Simulation summary

Formula	Symmetry	Case	Method	Remark	Formation energy [eV per atom]
Fr$_{2}$KI$_{3}$	P$\bar{3}$m1	P3m1 configuration, 33% heteroatomic pairs	GGA-PBEsol	-	-1.61
SrCo2(AsO4)2	R-3	-	r2SCAN+U	-	-1.82
NaZnAs	P$\bar{6}$m2	-	GGA-PBEsol	-	-0.35
Be$_{2}$AlF$_{7}$	R$\bar{3}$	-	r²SCAN	-	-3.64
CaMg$_{2}$I$_{6}$	P$\bar{3}$1m	-	r²SCAN	-	-1.39
CsLa(SeO3)2	C2/c	-	r²SCAN	-	-1.91
Y2ZrRh2	Immm	-	r²SCAN	-	-0.72
La$_{11}$In$_{8}$Ga$_{12}$ZrO$_{48}$	F222	-	r²SCAN	-	-2.68
RbVI$_{6}$	C2/m	-	WC	doubtful: it includes the strain energy of another functional's geometry	-0.77
TiV$_{2}$C$_{2}$	P$\bar{3}$m1	-	r²SCAN	-	-0.67
güggenite (MgCu$_{2}$O$_{3}$)	-	-	LDA	doubtful: it includes the strain energy of another functional's geometry	-1.40
KAuF4	I4/mcm	-	r²SCAN	-	-1.97